Simulation summary

Crystal	Symmetry	Case	Method	Remark	Net magnetic moment [μB per atom]
AgCuO	Cmme, no. 67	-	r2SCAN+U	-	0.00
Ag2CdSnTe4	I-4	-	r2SCAN+rVV10	-	0.00
BaAc2GeSe2	P6_3/mmc, no. 194	-	r2SCAN+rVV10	-	0.00
Fe2PdCl6	C2/c	-	r2SCAN+U+rVV10	-	0.00
CrAl	Fd-3m, no. 227	+1.5% (110) biaxial strain	GGA-PBEsol	-	0.00
BaTeF6	Cm	-	r²SCAN	-	0.00
ZnAl2Se4 (zinc aluminum selenide)	P-3m1, no. 164	-	r²SCAN	-	0.00
Ca2NiAsN	P4/mmm, no. 123	-	r²SCAN	-	0.02
InNbF8	P422, no. 89	-	r2SCAN+rVV10	-	0.00
Mn2Co3Au3	Pmmm, no. 47	at the lattice parameters of Mn2Pd3Au3	r²SCAN	-	1.73
β-plutonium(III) oxide	-	-	r2SCAN+U	-	0.00
ScSiTe3	R-3, no. 148	-	r2SCAN+rVV10	-	0.00
Ti3In	I4/mmm, no. 139	-	r²SCAN	-	0.00
CsRbZn8Sb2Te6O32	P-1	-	r²SCAN	-	0.00
WSeF2	P3, no. 143	-	r2SCAN+U+rVV10	the magnetic order is undecided	0.08
Mn6CoIr	Cmmm, no. 65	-	r²SCAN	-	1.06